Calculated properties

band alignment in G0W0 (on r²SCAN's bands) predicts that a (110)-oriented cubic aluminium nitride surface in No. 216 has an ionisation energy of the most stable surface (G₀W₀) of 7.68 eV and an E_vac − E_CBM (G_0W_0) of 2.33 eV. In experiments on AlN (P63mc), the surface ionisation energy is 9.5 eV (air-exposed epitaxial film, unchanged after sputter and anneal, synchrotron ARUPS). In experiments on AlN (phase not stated), the surface electron affinity is 1.9 eV (clean surface, approximate).
band alignment in G0W0 (on r²SCAN's bands) predicts that a (011̄2)-oriented rhombohedral SrHfB₂O₆ surface in No. 148 has an ionisation energy of the most stable surface (G₀W₀) of 9.42 eV and an EA (G0W0, most stable surface) of 1.13 eV.